{"compound": "Ag3Al3Ni2", "space_group": "P4mm", "method": "r2SCAN", "cell volume V (Z = 1) [Å³]": 116.0}
{"compound": "Al2GaIn2N5", "space_group": "I-4m2", "method": "r2SCAN", "cell volume V [Å³]": 250.1, "number of formula units Z": 2}